We ran r2SCAN meta-GGA on Ni<sub>57</sub>Zn<sub>43</sub> amorphous alloy (remark: a learned potential made the glass; some cells are partly ordered; this method failed its lab check) and found that its thermal conductivity at 600 K is 18.8 W/m-K.
When Al<sub>27</sub>Zr<sub>73</sub> amorphous alloy is calculated with r2SCAN meta-GGA (remark: a learned potential made the glass; this method failed its lab check), the thermal conductivity at 100 K is 1.83 W/m-K, the thermal conductivity at 150 K is 2.58 W/m-K, the thermal conductivity at 200 K is 3.29 W/m-K, the thermal conductivity at 250 K is 4.00 W/m-K, the thermal conductivity at 400 K is 6.15 W/m-K and the thermal conductivity at 500 K is 7.61 W/m-K.